NPtTi3 (Pm-3m, No. 221) by DFT-r2SCAN => unit cell volume (Z = 1) 67.90 Å³
AlAuY (P-62m, No. 189) by DFT-r2SCAN => unit cell volume 187.2 Å³, number of formula units Z 3